At the r2SCAN+rVV10 level, the (001) surface of VS3 (space group P21/m) (ending in 2 S over V, from the bulk band edges) shows a surface ionization energy of 5.15 eV.

According to HSE, SrCaNI (space group R3m, no. 160) has a calculated band gap of 3.13 eV.

At the r²SCAN level, NaLi2Ba3H9 (space group P-3m1) (at 300 K) shows a frequency below which heat is carried in 100 nm grains (50%) of 61 cm-1 and a frequency below which heat is carried in 100 nm grains (90%) of 116 cm-1.

At the GGA-PBEsol level, a neutral Cu-on-Co antisite in Co3Cu3S8 (space group R-3m) (28-atom cell, from the pure elements) shows a defect formation energy of 1.63 eV.